{"formula": "Hf3CuAl3Ge2", "sg": "No. 189", "xc": "r²SCAN", "colour CIELAB (L*)": 78, "colour CIELAB (a*)": 0.00, "colour CIELAB (b*)": 0.00, "colour CIELAB (C*)": 0.00}
{"formula": "La2PtCuAs2O2", "sg": "No. 115", "xc": "r²SCAN", "colour CIELAB (L*)": 59, "colour CIELAB (a*)": -9, "colour CIELAB (b*)": -13, "colour CIELAB (C*)": 15}
{"formula": "Ti2CrNiRh2Al2", "sg": "P-4m2", "xc": "r²SCAN", "colour CIELAB (L*)": 76, "colour CIELAB (a*)": 2, "colour CIELAB (b*)": 3, "colour CIELAB (C*)": 3}
{"formula": "MnTaTe4", "sg": "No. 164", "xc": "r2SCAN+rVV10", "colour CIELAB (L*)": 69, "colour CIELAB (a*)": -2, "colour CIELAB (b*)": 9, "colour CIELAB (C*)": 9}
{"formula": "Y4Ni2SnGe4", "sg": "No. 12", "xc": "r²SCAN", "colour CIELAB (L*)": 76, "colour CIELAB (a*)": 0.00, "colour CIELAB (b*)": 6, "colour CIELAB (C*)": 6}
{"formula": "Li2PdPtH6", "sg": "R-3", "xc": "r²SCAN", "colour CIELAB (L*)": 77, "colour CIELAB (a*)": -8, "colour CIELAB (b*)": -15, "colour CIELAB (C*)": 16}
{"formula": "La2FeCuN", "sg": "No. 123", "xc": "r²SCAN", "colour CIELAB (L*)": 74, "colour CIELAB (a*)": -2, "colour CIELAB (b*)": 0.00, "colour CIELAB (C*)": 2}
{"formula": "SrNiAl9", "sg": "P63/mmc", "xc": "r²SCAN", "colour CIELAB (L*)": 86, "colour CIELAB (a*)": 0.00, "colour CIELAB (b*)": -3, "colour CIELAB (C*)": 3}
{"formula": "LaYSe2", "sg": "No. 166", "xc": "r2SCAN+rVV10", "colour CIELAB (L*)": 69, "colour CIELAB (a*)": 0.00, "colour CIELAB (b*)": 32, "colour CIELAB (C*)": 32}
{"formula": "CaLa4Au5", "sg": "P4/mmm", "xc": "r²SCAN", "colour CIELAB (L*)": 84, "colour CIELAB (a*)": -9, "colour CIELAB (b*)": 21, "colour CIELAB (C*)": 23}
{"formula": "Pd8Zn3P2", "sg": "Cmmm", "xc": "r²SCAN", "colour CIELAB (L*)": 80, "colour CIELAB (a*)": 2, "colour CIELAB (b*)": 9, "colour CIELAB (C*)": 9}
{"formula": "Y4RuZn3", "sg": "Pmmm", "xc": "r²SCAN", "colour CIELAB (L*)": 76, "colour CIELAB (a*)": -2, "colour CIELAB (b*)": 1, "colour CIELAB (C*)": 3}
{"formula": "Ag3Pd3Se8", "sg": "R-3m", "xc": "r²SCAN", "colour CIELAB (L*)": 76, "colour CIELAB (a*)": 0.00, "colour CIELAB (b*)": 0.00, "colour CIELAB (C*)": 0.00}
{"formula": "DyNiGa2", "sg": "Cmcm", "xc": "r²SCAN", "colour CIELAB (L*)": 78, "colour CIELAB (a*)": 5, "colour CIELAB (b*)": 7, "colour CIELAB (C*)": 8}
{"formula": "Ca3Ir2Si4", "sg": "C2/m", "xc": "r²SCAN", "colour CIELAB (L*)": 71, "colour CIELAB (a*)": 0.00, "colour CIELAB (b*)": 3, "colour CIELAB (C*)": 3}
{"formula": "VW3Cr4", "sg": "No. 123", "xc": "r²SCAN", "colour CIELAB (L*)": 82, "colour CIELAB (a*)": 0.00, "colour CIELAB (b*)": 1, "colour CIELAB (C*)": 1}